Formula; Space group; Functional; Highest nuclear quadrupole resonance frequency of antimony [MHz]
Rh4BiSb12; Im-3; r²SCAN; 63.3